Computed values

- monolayer GaS on Pd(100): r²SCAN+rVV10 with HSE06 band edges (remark: this method failed a lab check: a barrier's change between two contacts, against spectra) Φ$_{Bn}$ 1.156 eV, Φ$_{Bp}$ 2.118 eV